Computed values

crystal, space group, functional, remark, result
Pd2Si on top of Ga2AsP(110), -, r2SCAN with HSE06 band edges, this method failed a lab check: a barrier's change between two contacts on one III–V crystal; this method failed a lab check: a barrier's change between two nitrides or other such compounds on Si or Ge, electron barrier 1.20 eV; hole barrier 0.61 eV
MnRuBe4, "F-43m, cubic", DFT-r2SCAN, -, interband ε2 (3 eV) 20; interband ε2 (5 eV) 5.4
Pu3Cl3F5, "P-62m, hexagonal", r2SCAN+U, -, mean Bader charge (Pu) 2.10 e; mean Bader charge (Cl) -0.75 e; mean Bader charge (F) -0.81 e
Fe2WCSn, "P4/mmm, tetragonal", PET-OMat-S (machine-learned potential), without LO-TO splitting, highest zone-center phonon 676 cm-1